DFT results

At the hybrid DFT (HSE06) level, the complex formed by Ga on a lattice site and P on a lattice site in diamond-cubic Ge shows a net spin moment (charge 0) of 0 μB. According to hybrid DFT (HSE06), the complex formed by a vacant S site and a H interstitial in 2H-WS2 (remark: another spin is within 0.1 eV) has a net spin moment (charge -1) of 2 μB. According to hybrid DFT (HSE06), the complex formed by As on a lattice site and O on a lattice site in diamond (C) (remark: As_C–O_C(-1) is lower with its parts further apart) has a net spin moment (charge -1) of 0 μB. At the hybrid DFT (HSE06) level, the complex formed by Al incorporated on the Hf sublattice and Y incorporated on the Zr sublattice in HfZrO4 (Pc) (ordered alloy structure) (remark: the host may rearrange around Al_Hf–Y_Zr(0)) shows a net spin moment (charge 0) of 0 μB. According to hybrid DFT (HSE06), Be on Ga's site next to a vacancy of Ga in wurtzite GaN (P63mc) (remark: Be_Ga–v_Ga(+2) can rearrange into a lower defect; the host may rearrange around Be_Ga–v_Ga(+2); Be_Ga–v_Ga can rearrange into a lower defect) has a net spin moment (charge +2) of 2 μB. According to hybrid DFT (HSE06), the complex formed by Si incorporated on the Zr sublattice and a F interstitial in monoclinic ZrO2 (remark: Si_Zr–F_i(+1) can rearrange into a lower defect; Si_Zr–F_i can rearrange into a lower defect; the host may rearrange around Si_Zr–F_i(+1)) has a net spin moment (charge +1) of 2 μB. At the hybrid DFT (HSE06) level, the complex formed by Al incorporated on the Zn sublattice and Li incorporated on the Zn sublattice in cubic ZnSe shows a net spin moment (charge 0) of 0 μB. At the hybrid DFT (HSE06) level, the complex formed by O incorporated on the P sublattice and Zn incorporated on the Ga sublattice in zinc-blende GaP shows a net spin moment (charge 0) of 0 μB and a net spin moment (charge -2) of 0 μB. At the hybrid DFT (HSE06) level, the complex formed by Si incorporated on the Al sublattice and a vacant O site in alpha-Al2O3 (R-3c) (remark: Si_Al–v_O can rearrange into a lower defect) shows a net spin moment (charge +3) of 0 μB, a net spin moment (charge +2) of 1 μB, a net spin moment (charge +1) of 0 μB, a net spin moment (charge -1) of 0 μB and a net spin moment (charge -2) of 1 μB. According to hybrid DFT (HSE06), the complex formed by Sn incorporated on the Ge sublattice and a H interstitial in zinc-blende SiGe (ordered alloy structure) (remark: Sn_Ge–H_i(+1) can rearrange into a lower defect) has a net spin moment (charge +1) of 0 μB. According to hybrid DFT (HSE06), the complex formed by Ge incorporated on the Si sublattice and interstitial C in 4H-SiC has a net spin moment (charge +2) of 0 μB, a net spin moment (charge +1) of 1 μB, a net spin moment (charge -1) of 1 μB and a net spin moment (charge -2) of 0 μB. According to hybrid DFT (HSE06), the complex formed by In incorporated on the Hf sublattice and S incorporated on the O sublattice in m-HfO2 (remark: a level of In_Hf–S_O may be missing) has a net spin moment (charge +3) of 0 μB, a net spin moment (charge +1) of 0 μB and a net spin moment (charge -1) of 0 μB.